Within DFT-r2SCAN, Bi3TiNbO9 (P2_1) is found to have a high-frequency edge of the phonon DOS of 829 1/cm, a centroid of the phonon DOS of 311 1/cm, a Debye temperature from the mean phonon frequency of 597 K, a width of the largest phonon bandgap of 14 1/cm, a phonon zero-point energy E_ZP of 57.9 meV per atom and a specific heat capacity at constant volume c_V (T = 298 K) of 0.308 J g⁻¹ K⁻¹.

Within DFT-r2SCAN, ZrNi4Zn (F-43m) is found to have a high-frequency edge of the phonon DOS of 386 1/cm, a centroid of the phonon DOS of 186 1/cm, a Debye temperature from the mean phonon frequency of 357 K, a width of the largest phonon bandgap of 26 1/cm, a phonon zero-point energy E_ZP of 34.6 meV per atom and a specific heat capacity at constant volume c_V (T = 298 K) of 0.354 J g⁻¹ K⁻¹.

Within DFT-r2SCAN, PrTaO4 (P2_1/c) is found to have a high-frequency edge of the phonon DOS of 863 1/cm, a centroid of the phonon DOS of 341 1/cm, a Debye temperature from the mean phonon frequency of 655 K, a width of the largest phonon bandgap of 0 1/cm, a phonon zero-point energy E_ZP of 63.5 meV per atom and a specific heat capacity at constant volume c_V (T = 298 K) of 0.302 J g⁻¹ K⁻¹.

Within r²SCAN+rVV10, FeIn2S4 (I-42m) is found to have a high-frequency edge of the phonon DOS of 347 1/cm, a highest long-wavelength LO phonon frequency ω_LO of 347 1/cm, a centroid of the phonon DOS of 202 1/cm, a Debye temperature from the mean phonon frequency of 388 K, a width of the largest phonon bandgap of 50 1/cm and a phonon zero-point energy E_ZP of 37.6 meV per atom.

CsHgAsS3 (P21/c) was studied in r²SCAN+rVV10, where its high-frequency edge of the phonon DOS equals 392 1/cm, its highest long-wavelength LO phonon frequency ω_LO equals 392 1/cm, its centroid of the phonon DOS equals 157 1/cm, its Debye temperature from the mean phonon frequency equals 301 K, its width of the largest phonon bandgap equals 39 1/cm and its phonon zero-point energy E_ZP equals 29.2 meV per atom.

Within r²SCAN+rVV10, CdCON2H4Cl2 (P-1) is found to have a high-frequency edge of the phonon DOS of 3635 1/cm, a highest long-wavelength LO phonon frequency ω_LO of 3635 1/cm, a centroid of the phonon DOS of 909 1/cm, a Debye temperature from the mean phonon frequency of 1744 K, a width of the largest phonon bandgap of 1682 1/cm and a phonon zero-point energy E_ZP of 169.1 meV per atom.

Within DFT-r2SCAN, CeVO4Cl (C2/m) is found to have a high-frequency edge of the phonon DOS of 977 1/cm, a highest long-wavelength LO phonon frequency ω_LO of 977 1/cm, a centroid of the phonon DOS of 322 1/cm, a Debye temperature from the mean phonon frequency of 618 K, a width of the largest phonon bandgap of 199 1/cm and a phonon zero-point energy E_ZP of 59.9 meV per atom.

HgIn4Te3 (P2/c) was studied in r²SCAN+rVV10, where its high-frequency edge of the phonon DOS equals 121 1/cm, its centroid of the phonon DOS equals 76 1/cm, its Debye temperature from the mean phonon frequency equals 146 K, its width of the largest phonon bandgap equals 0 1/cm, its phonon zero-point energy E_ZP equals 14.1 meV per atom and its specific heat capacity at constant volume c_V (T = 298 K) equals 0.189 J g⁻¹ K⁻¹.

Within DFT-r2SCAN, ZnBeSe2 (Pna2_1) is found to have a high-frequency edge of the phonon DOS of 528 1/cm, a highest long-wavelength LO phonon frequency ω_LO of 528 1/cm, a centroid of the phonon DOS of 235 1/cm, a Debye temperature from the mean phonon frequency of 451 K, a width of the largest phonon bandgap of 203 1/cm and a phonon zero-point energy E_ZP of 43.7 meV per atom.

Pb2(C2O4)Cl2 (C2/m) was studied in DFT-r2SCAN, where its high-frequency edge of the phonon DOS equals 1728 1/cm, its highest long-wavelength LO phonon frequency ω_LO equals 1728 1/cm, its centroid of the phonon DOS equals 429 1/cm, its Debye temperature from the mean phonon frequency equals 823 K, its width of the largest phonon bandgap equals 433 1/cm and its phonon zero-point energy E_ZP equals 79.8 meV per atom.

Within DFT-r2SCAN, AgTeF6 (Fm-3m) (remark: may be too low, without LO-TO splitting) is found to have a high-frequency edge of the phonon DOS of 485 1/cm.

Within DFT-r2SCAN, Zn3Ta2O8 (C2/c) is found to have a high-frequency edge of the phonon DOS of 831 1/cm, a centroid of the phonon DOS of 355 1/cm, a Debye temperature from the mean phonon frequency of 681 K, a width of the largest phonon bandgap of 0 1/cm, a phonon zero-point energy E_ZP of 66.0 meV per atom and a specific heat capacity at constant volume c_V (T = 298 K) of 0.361 J g⁻¹ K⁻¹.